At the r2SCAN level, HgCdO2 in C2/m, no. 12 (absolute temperature 600 K) shows a median speed of heat-carrying phonons along the lowest-κ direction of 1.3 km s⁻¹ and a median relaxation time of heat-carrying phonons along the lowest-κ direction of 11 ps.

According to r2SCAN, NaZnPO4 in P21/c, no. 14 (absolute temperature 300 K) has a κ-weighted median phonon speed of 2.5 km s⁻¹.

According to r2SCAN+rVV10, Ba2Ag2NpS5 in C2/m (at 300 K) has a median group speed of heat-carrying modes in the direction of best heat conduction of 1.4 km s⁻¹ and a median heat-carrier lifetime in the most thermally conductive direction of 8.2 ps.

According to r2SCAN, KV3O8 in P21/m, no. 11 (absolute temperature 300 K) has a median speed of heat-carrying phonons along the lowest-κ direction of 1.6 km s⁻¹ and a median relaxation time of heat-carrying phonons along the lowest-κ direction of 4.3 ps.